compound & symmetry & theory & resistivity × MFP, worst axis [×10⁻¹⁶ Ω m²] \\
\hline
Ca3AgZn8 & R3m & DFT (r2SCAN) & 15.3 \\
Ba3Au2In9 & Immm & DFT (r2SCAN) & 28.4 \\